{"compound": "InSiP3", "space_group": "Pnma", "method": "r2SCAN + SOC", "remark": "The undoped crystal's own electrons and holes change the coefficient by 10 μV/K or more up to 10¹⁸ per cm³ at 300 K, up to 10¹⁹ at 600 K and up to 10²⁰ at 900 K, and the second set's often at heavier doping and lower temperature too. Those values, of which some even have their sign reversed, hang on the gap, and on giving electrons and holes the same relaxation time. r2SCAN usually makes a gap too narrow. HSE06 gives these bands a gap of 0.50 eV", "undoped carriers of each sign (300 K) [per cm³]": 5.9e+17, "undoped carriers of each sign (600 K) [per cm³]": 8.9e+18, "undoped carriers of each sign (900 K) [per cm³]": 2.9e+19}
{"compound": "trigonal Co2GaGe2", "space_group": "P-3m1", "system": "(0001) slab, no spin", "method": "r²SCAN", "surface energy [J/m²]": 1.17}
{"compound": "tetragonal CaLa2Rh4Sb3", "space_group": "P-4m2", "method": "r²SCAN", "net magnetic moment [μB per atom]": 0.05}
{"compound": "monoclinic zirconia", "system": "Sc(Zr)–Sc(Zr) center", "method": "r²SCAN", "transition level above valence band (0/-2) [eV]": 0.49}
{"compound": "rhombohedral TaV(PO4)3", "space_group": "R3c", "method": "r2SCAN+U", "net magnetic moment [μB per atom]": 0.06}
{"compound": "monoclinic RbCrI3", "space_group": "C2/c", "method": "r2SCAN+U+rVV10", "gap slope with pressure [meV/GPa]": -145, "calculated gap slope with log volume [eV]": 2.20, "calculated least direct gap slope with log volume [eV]": 1.71, "log moment slope with log volume": 0.11, "hydrostatic bulk modulus [GPa]": 15.2}
{"compound": "HgCd7Te8", "space_group": "F-43m", "system": "electrons", "method": "HSE06 + SOC", "highest power factor over relaxation time (300 K) [×10¹⁰ W/(m K² s)]": 1.1, "highest power factor over relaxation time (600 K) [×10¹⁰ W/(m K² s)]": 3.1, "highest power factor over relaxation time (900 K) [×10¹⁰ W/(m K² s)]": 5.5}
{"compound": "ScHfCoZn", "space_group": "P4mm", "system": "no spin", "method": "r²SCAN", "calculated band gap [eV]": 0.00}